Simulation summary

AuCuTa<sub>2</sub> (space group Pmm2)
functional: r2SCAN
reflectance at 450 nm: 51 %
reflectance at 550 nm: 53 %
reflectance at 633 nm: 51 %
reflectance at 650 nm: 51 %

CaAg6Al4 (space group P-6m2)
functional: r2SCAN
reflectance at 450 nm: 62 %
reflectance at 550 nm: 69 %
reflectance at 633 nm: 71 %
reflectance at 650 nm: 72 %

Bi<sub>6</sub>Ti<sub>6</sub>Zr (space group P6/mmm)
functional: r2SCAN
reflectance at 450 nm: 51 %
reflectance at 550 nm: 50 %
reflectance at 633 nm: 52 %
reflectance at 650 nm: 53 %

Re<sub>3</sub>B (space group Cmcm)
functional: r2SCAN
reflectance at 450 nm: 55 %
reflectance at 550 nm: 60 %
reflectance at 633 nm: 60 %
reflectance at 650 nm: 60 %